DFT results

- Ti2FePt (space group P4/mmm): r2SCAN meta-GGA free-carrier plasma energy without interband screening 4.55 eV, smallest principal Drude plasma energy ħω_p 2.00 eV, ħω of the lowest plasmon 13.58 eV, quasi-static Q_LSPR (−ε1/ε2) at 633 nm 0.05, opaque-surface solar absorptance α_sol 40 %, VLT (10 nm film) 27 %
- BaSiF6 (space group #166): r2SCAN meta-GGA compression modulus 62 GPa
- TaLi6KO6 (space group #166): r2SCAN meta-GGA mean K Bader volume 17.6 Å³, mean Li Bader volume 2.9 Å³, mean Ta Bader volume 9.1 Å³, mean O Bader volume 15.9 Å³
- Bi6TeO12 (space group R-3), N on O's site, site 18f at 0.04 0.17 0.88: r²SCAN+rVV10 with HSE06 band edges PL band width W(300 K) for electron capture by the 0 state 0.53 eV
- AlZnSb2 (space group #122): r²SCAN+rVV10 spectral extent of optical hyperbolicity 0.00 eV, average imaginary part of the interband relative permittivity (800–2500 nm) 11
- Cs2UO4 (space group I4/mmm), +2.25% biaxial strain in the (001) plane: HSE06 hybrid DFT (remark: doubtful: the k-points may have missed a band edge, or a crossing of bands) theoretical Eg 3.7 eV
- Zn3Pt4Sr2Sb (space group #115): r2SCAN meta-GGA mean Sr Bader volume 18.1 Å³, mean Pt Bader volume 25.7 Å³, mean Zn Bader volume 14.1 Å³, mean Sb Bader volume 21.8 Å³
- PtInGe (space group C2/m): r2SCAN meta-GGA elastic tensor component C46 12.5 GPa
- IrAgO3 (space group #2): r2SCAN meta-GGA occupation n_4d per Ag atom 9.8, Ag 4d-band center vs. EF (occupied states) -2.86 eV, occupation n_5d per Ir atom 6.5, Ir 5d-band center vs. EF (occupied states) -4.25 eV, occupation n_2p per O atom 4.9, O 2p-band center vs. EF (occupied states) -4.76 eV
- Pd8SiS (space group P-4): r2SCAN meta-GGA ρ_calc 10.19 g/cm3, signed distance to the hull of all other phases (positive above) 23 meV/atom, cohesive energy of the solid 4.38 eV atom⁻¹, DOS at the Fermi level 0.49 per eV per atom
- Sb2AsS2 (20-1) (space group #12), top layer Sb, then SbAsS, from the bulk band edges: HSE06 hybrid DFT surface EA 3.8 eV
- GdSbI6 (space group #146): r²SCAN+rVV10 interlayer sliding barrier 1.27 meV Å⁻², interlayer sliding barrier (at the harder gap if there are two) 1.27 meV Å⁻²
- Sb2Se3 (space group #14), T = 300 K: r²SCAN+rVV10 single-grain lattice thermal conductivity κl (a axis, 100 nm grain) 1.1 W/mK, lattice thermal conductivity κL of an individual 100 nm crystallite along the b axis 0.42 W/mK, κL along c in a single 100 nm grain 1.3 W/mK
- SrCaSn2O6 (space group Imm2): r2SCAN meta-GGA ρ_calc 5.936 g/cm3, mean nearest-neighbour (NN) spacing 2.124 Å, a-axis lattice constant 5.687 Å, b 7.974 Å, lattice parameter c 5.688 Å, mean bond length between the Sr site and its 5 nearest neighbours 2.554 Å
- Zn3Pd3Mg (space group #166): r2SCAN meta-GGA average imaginary part of the interband relative permittivity (800–2500 nm) 45
- CuY2Mg3 (10-10) (space group #194), 15.2 Å thin film: GGA-PBEsol density of states within about 0.2 eV of the Fermi energy 1.037 states/eV per atom